With DFT-r2SCAN, we obtain for a (131) slab of LaNiSn2 (space group Cmcm, #63) (terminated by Ni over Sn) a γ_surf of 0.9 J/m^2. Calculations on CdCuLu (space group P63/mmc, #194) with optB88-vdW (remark: without LO-TO splitting) yield a top zone-centre optical mode of 167 1/cm. Calculations on Al2GeS (space group I-42d, #122) with DFT-r2SCAN yield an E(VB) − E(VB−1) of 0.00 eV. Calculations on Al2BiLaO6 (space group Imm2, #44) with optB88-vdW yield an atomic volume of 11 Å³/atom.